DFT results

Task: estimate the DFT-HSE06 result for Ti2C in P-31m (using the W2C cell parameters).
Answer: near-Fermi-level density of states (DOS, window half-width ≈ 0.2 eV) 0.733 states/eV per atom

Task: estimate the DFT-r2SCAN result for AgAu3ZnGa in P21/m.
Answer: DOS at the Fermi level (SOC included) 0.27 per eV per atom

Task: estimate the DFT-PBEsol result for MgZnS2 in I-42d (at 3 GPa).
Answer: min. optical phonon freq. at Γ (imag. as negative) 91.31 cm⁻¹, average electronic part of the relative permittivity 5.021, isotropically averaged refractive index n(λ → ∞) 2.241 and birefringence n∥ − n⊥ relative to the optic axis 0.017

Task: estimate the DFT-HSE06 result for GdYBr3 in C2/m.
Answer: computed direct band gap 1.05 eV